Simulation summary

Within DFT-r2SCAN, Ca3Zr2TiO9 (#62) is found to have a magnetic moment per formula unit of 0.00 μB.

Within DFT-r2SCAN, PdRu2O4 (#14) is found to have a magnetic moment per formula unit of 0.00 μB.

Ni2CoSe3 (#193) was studied in DFT-r2SCAN, where its magnetic moment per formula unit equals 0.7 μB.

PbVS3 (#36) was studied in DFT-r2SCAN (remark: another spin order may be lower), where its magnetic moment per formula unit equals 1.0 μB.

Within DFT-r2SCAN, PrPtBi (#216) (remark: 4f moments left out) is found to have a magnetic moment per formula unit of 0.00 μB.

Ba4Sb6O19 (I41/amd) was studied in DFT-r2SCAN, where its magnetic moment per formula unit equals 0.00 μB.

Within r2SCAN+rVV10, InI (#63) is found to have a magnetic moment per formula unit of 0.00 μB.

VFe5Al4 (P4/mmm) was studied in DFT (LDA), where its magnetic moment per formula unit equals 1.64 μB.

MgCo6As2P2 (#38) was studied in DFT-r2SCAN, where its magnetic moment per formula unit equals 0.00 μB.

Sr2RhO2S2 (I4/mmm) was studied in DFT-PBE (remark: another spin order may be lower), where its magnetic moment per formula unit equals 1.06 μB.

HgBF4 (#12) was studied in DFT-HSE06, where its magnetic moment per formula unit equals 0.00 μB.

Within MS2, ZnCr2O4 (Fd-3m) (remark: in its own antiferromagnetic order) is found to have a magnetic moment per formula unit of 0.00 μB.

Within r2SCAN+U, V(BF4)F (#82) is found to have a magnetic moment per formula unit of 0.00 μB.

ScMn2Ni9 (#123) was studied in DFT-r2SCAN, where its magnetic moment per formula unit equals 11.49 μB.

Within DFT-r2SCAN, NaCl-type SnSe is found to have a magnetic moment per formula unit of 0.00 μB.

CsRbPa2Se6 (#123) was studied in DFT-r2SCAN, where its magnetic moment per formula unit equals 0.00 μB.

Within DFT-HSE06, AgScSe2 (#164) is found to have a magnetic moment per formula unit of 0.00 μB.

WReS4 (P-6m2) was studied in DFT-PBE, where its magnetic moment per formula unit equals 0.00 μB.

Ca5Bi2Mg2TeI6 (P3m1) was studied in DFT-HSE06, where its magnetic moment per formula unit equals 0.00 μB.

cubic ThO2 was studied in DFT-r2SCAN, where its magnetic moment per formula unit equals 0.00 μB.

Rh2O3(II)-type Fe2O3 (Pbcn) was studied in r2SCAN-L (remark: other calculations of this phase find no net moment), where its magnetic moment per formula unit equals 9.62 μB.

ScMnCo (#74) was studied in DFT-r2SCAN, where its magnetic moment per formula unit equals 3.65 μB.

Within DFT (LDA), L12 Fe3Ge is found to have a magnetic moment per formula unit of 5.93 μB.

Within DFT-r2SCAN, LaMnNi2 (#166) is found to have a magnetic moment per formula unit of 0.00 μB.